DFT results

With DFT-r2SCAN, we obtain for Pb2SbI (R-3m) a ΔH_f of -0.42 eV/atom. Calculations on HfCu2Se3 (No. 12) with r2SCAN shifted to the HSE06 gap yield a refractive index extrapolated to infinite wavelength of 3.01, an electronic dielectric constant of 9.04, a refractive index at 589 nm of 3.50, an optical anisotropy Δn in the long-wavelength limit of 0.124, a double refraction for 589 nm light of 0.274 and a direct absorption edge (α = 1 μm⁻¹) of 1.63 eV. With DFT-r2SCAN, we obtain for RuCaF6 (No. 148) a shortest Ru–F bond length of 1.92 Å and a shortest Ca–F bond length of 2.26 Å. Calculations on MgLaCsSe3 (No. 63) with r2SCAN+rVV10 shifted to the HSE06 gap yield a refractive index extrapolated to infinite wavelength of 2.17, an electronic dielectric constant of 4.69, a refractive index at 589 nm of 2.28, an optical anisotropy Δn in the long-wavelength limit of 0.104, a double refraction for 589 nm light of 0.131 and a V-number of 13. Calculations on RuCaBN (No. 129) with DFT-r2SCAN yield a calcium 3d density of states at the Fermi energy per eV per calcium atom of 0.054, a ruthenium 4d density of states at the Fermi energy per eV per ruthenium atom of 1.22, a boron 2p density of states at the Fermi energy per eV per boron atom of 0.11 and a nitrogen 2p density of states at the Fermi energy per eV per nitrogen atom of 0.12. With PBEsol with the coupling to phonons, we obtain for Ge2Se3 (No. 164) an electronic heat capacity coefficient γ_el of 7.83 mJ/(mol K²). Calculations on V_Ag in wurtz-stannite GaCd2AgS4 with DD-RSH-CAM (remark: further charges may be stable) yield a (+/-) defect level above the top of the valence band of 0.65 eV and a (+/-) defect level below the bottom of the conduction band of 2.17 eV. Calculations on C10H8N2S2 (No. 20) with r2SCAN with spin–orbit coupling yield a band gap E_g including spin-orbit coupling (r2SCAN) of 3.70 eV.